- TiZnAl17As19 in P1: r²SCAN+rVV10 modulus of elasticity in shear 39 GPa
- Zn3P2S8 in P-4n2: r2SCAN meta-GGA second-order elastic constant C11 61.2 GPa, second-order elastic constant C12 20.4 GPa, second-order elastic constant C13 36.5 GPa, second-order elastic constant C33 61.3 GPa, second-order elastic constant C44 35.2 GPa, second-order elastic constant C66 23.5 GPa